Computed values

r2SCAN+U+rVV10 run on Cr2MoO8 [Cmm2] finished: bulk elastic modulus = 73 GPa
r2SCAN+rVV10 run on C₁₂H₂₁N₂NaS [P1̄, no. 2] finished: bulk elastic modulus = 12 GPa
r2SCAN run on FeNi₂Zn [I4/mmm, no. 139] finished: bulk elastic modulus = 182 GPa
r2SCAN+rVV10 run on Sc₅Ge₂Se₂ [Cmce, no. 64] finished: bulk elastic modulus = 85 GPa
r2SCAN+U run on Y₂MnPdO₆ [P2₁/c, no. 14] finished: bulk elastic modulus = 187 GPa
HSE06 run on Cr₆GaP [Pm3̄, no. 200] finished: bulk elastic modulus = 277 GPa
PBEsol run on Fe₈Si [I4/mmm, no. 139], FM finished: bulk elastic modulus = 192 GPa
r2SCAN run on BaIrO₅ [P1̄, no. 2] finished: bulk elastic modulus = 63 GPa